[r²SCAN] SnPtS (space group #29): na = 4.111, refractive index for light polarized along the b axis = 4.073, refractive index for light polarized along the c axis = 4.165
[r²SCAN] PtAgKF6 (space group #163): ΔE(VB1–VB2) = 0.00 eV
[r²SCAN] Sc3SbTe3 (space group I4132): E_f = -1.3 eV atom⁻¹
[r²SCAN, of the electrons alone, at long wavelengths] ZnMgNBr (space group #33): birefringence = 0.127, refractive index = 2.017
[r²SCAN] Nb2Zr2C3 (space group #160), neutral interstitial C, supercell of 28 atoms: near-Fermi-level density of states (DOS, window half-width ≈ 0.4 eV) = 0.376 states/eV per atom
[r²SCAN+rVV10 shifted to the HSE06 gap] C20H12N2O8 (space group P-1): calculated absorption onset relative to the band gap = 0.00 eV, absorption threshold for vertical transitions at α = 10 μm⁻¹ = 3.92 eV, direct-transition absorption coefficient α(589 nm) = 0.00 per μm, photovoltaic efficiency limit of a 0.5 μm film from direct optical transitions = 13.9 %
[r²SCAN+rVV10] NbS2Br2 (space group #12): modulus of rigidity = 15.6 GPa, Young's modulus E = 39.1 GPa, Poisson coefficient = 0.26, calculated density = 4.33 g/cm3, B = 21.6 GPa, Ranganathan–Ostoja-Starzewski anisotropy index = 5.1
[r²SCAN] Sn2Ru2SrB (space group #123): occupation n_2p per B atom = 2.2, centre of gravity of the occupied B 2p states with respect to the Fermi energy = -4.15 eV
[r²SCAN] La2RuAl3 (space group R-3m): occupation n_5d per La atom = 2.3, centre of gravity of the occupied La 5d states with respect to the Fermi energy = -2.11 eV, occupation n_4f per La atom = 0.2, centre of gravity of the occupied La 4f states with respect to the Fermi energy = -1.24 eV, occupation n_4d per Ru atom = 7.4, centre of gravity of the occupied Ru 4d states with respect to the Fermi energy = -1.67 eV
[r²SCAN] NiLa2SiN (space group #11): nearest-neighbour Ni–N distance = 1.89 angstrom, nearest-neighbour Ni–Si distance = 2.32 angstrom, nearest-neighbour La–N distance = 2.41 angstrom
[r²SCAN] NiMgCaH4 (space group #198): electron effective mass = 2.50 m0
[r²SCAN+D4] Ga2CdSiO6 (space group #187), in the unit cell of ZnGa2SiO6: near-Fermi-level density of states (DOS, window half-width ≈ 0.2 eV) = 0.068 states/eV per atom